DFT results

LDA gives the (010) surface of HgZn4Te5 [Imm2] (10.9 Å film) a surface ionization energy of 5.10 eV.